Simulation summary

Co₂PtSn₃Ta₃ (space group Imm2) / r2SCAN / magnetic moment 0.00 μB/formula unit
Fe₉Ga₂Si (space group I4/mmm) / PBE (remark: another spin order may be lower) / total spin moment 17.86 μB per formula unit
B₄S₄Si (space group I4̄) / r2SCAN / net magnetic moment per formula unit 0.00 μB
CaLu₂Po₄ (space group Imma) / r2SCAN+rVV10 / net magnetic moment 0.00 μB/formula unit